1. Ti2NiP2 (P6_3/mmc, no. 194): DFT-r2SCAN Ti 3d partial density of states at the Fermi level per eV per Ti atom 0.63, Ni 3d partial density of states at the Fermi level per eV per Ni atom 0.16, P 3p partial density of states at the Fermi level per eV per P atom 0.021
2. Ba2Ag3P4 (Ibam, no. 72): DFT-r2SCAN Ba 5d partial density of states at the Fermi level per eV per Ba atom 0.11, Ag 4d partial density of states at the Fermi level per eV per Ag atom 0.083, P 3p partial density of states at the Fermi level per eV per P atom 0.39